Calculated properties

When Li3FeVO5 (space group Cm) is calculated with DFT (r2SCAN), the unit-cell volume (Z = 2) is 171.0 Å³.
When LiAg7O4 (space group R-3m, No. 166) is calculated with DFT (r2SCAN), the cell volume V (hexagonal axes) is 616.4 Å³, the number of atoms in the cell is 36 and the volume per atom is 17.12 Å³.
We ran DFT (PBEsol) on Fe3PdP (space group Pm-3m) and found that its unit cell volume is 69.79 Å³ and its number of atoms in the cell is 5.
We ran DFT (r2SCAN) on La3NiAg2 (space group P4/mmm, No. 123) and found that its volume of the conventional unit cell is 154.3 Å³ and its number of atoms in the cell is 6.
When CrPd2Ag (space group P4/mmm, No. 123) is calculated with rVV10, the cell volume V (Z = 1) is 63.69 Å³.
When CsTlO2 (space group P63/mmc) is calculated with DFT (r2SCAN), the unit cell volume is 146.0 Å³ and the number of atoms in the cell is 8.
When Sr2ZrNbO6 (space group P4/mmm, No. 123) is calculated with DFT (r2SCAN), the conventional cell volume is 137.3 Å³ and the number of formula units Z is 1.
We ran DFT (r2SCAN) on Pb2TiO4 (space group P42/mbc, No. 135) and found that its unit cell volume is 455.6 Å³ and its number of formula units Z is 4.